compound, symmetry, case, method, remark, result
PbPt2Al4O11, P6_3mc, -, r²SCAN, -, density 7.87 g/cm³; cohesive energy 5.46 eV/atom
VMoIr2, P4/mmm, -, r²SCAN, -, plasma frequency 7.19 eV; rms Fermi velocity 5.89 ×10⁵ m/s; resistivity times mean free path 6.10 ×10⁻¹⁶ Ω m²; lowest plasma frequency 6.89 eV; highest plasma frequency 7.34 eV; resistivity times mean free path along best axis 5.69 ×10⁻¹⁶ Ω m²
K2CrP2S7, C2/m, -, r²SCAN+rVV10 shifted to the HSE06 gap, -, refractive index at long wavelengths 2.20; electronic permittivity 4.83; refractive index at 589 nm 2.32; birefringence at long wavelengths 0.223; birefringence at 589 nm 0.284; onset of direct absorption at 1 per μm 2.61 eV
Mn3FeAl4, P4/mmm, under biaxial strain of -1.5% in the (110) plane, PBEsol+SOC, -, net magnetic moment 0.76 μB/atom
Cs2RbRhCl6, Fm-3m, -, WC, doubtful: it includes the strain energy of another functional's geometry, formation energy -1.52 eV/atom
CaO2 (calcium peroxide), C2/c, -, r²SCAN, -, highest phonon frequency 892 cm-1; mean phonon frequency 335 cm-1; Debye temperature of the mean phonon frequency 643 K; widest phonon gap 362 cm-1; zero point energy 62.3 meV/atom; isochoric specific heat at 298 K 0.829 J/(g K)
Ca2NbN3, C2/c, -, r²SCAN, -, gap slope with pressure -4.0 meV/GPa; theoretical gap slope with log volume 0.50 eV; theoretical least direct gap slope with log volume 0.80 eV; hydrostatic bulk modulus 124 GPa
Au2LiSb, P4/mmm, -, GGA-PBEsol, -, formation energy -0.26 eV/atom
RaMgPH, P3m1, -, HSE, -, lowest optical phonon at the zone centre (negative if imaginary) 118.8 cm⁻¹
RbTiSeS2, P-1, -, r²SCAN+rVV10, -, mean Bader charge (Rb) 0.82 e; mean Bader charge (Ti) 1.81 e; mean Bader charge (Se) -0.58 e; mean Bader charge (S) -1.03 e
NaMnPaS4, Imma, -, r²SCAN shifted to the HSE06 gap, -, theoretical onset above band gap 0.11 eV; onset of direct absorption at 10 per μm 2.60 eV; direct absorption at 589 nm 0.00 per μm; efficiency of an ideal solar cell 0.5 μm thick by direct absorption 15.4 %
Zn2MnTe3, P3m1, -, r²SCAN+rVV10, -, net magnetic moment 0.00 μB/atom
DyMn2Si2, I4/mmm, -, r²SCAN, -, colour CIELAB (L*) 74; colour CIELAB (a*) 3; colour CIELAB (b*) 0.00; colour CIELAB (C*) 3
CdMnS2, P3m1, -, r²SCAN, -, distance to the next valence band of its spin 0.01 eV
EuClF (europium fluorochloride), P4/nmm, -, r²SCAN shifted to the HSE06 gap, -, refractive index at 589 nm (across c) 1.85; refractive index at 589 nm (along c) 1.80
NbV2O7 (1 1 1), Pa-3, "outermost layer 3 O, subsurface V", r²SCAN, -, work function 5.72 eV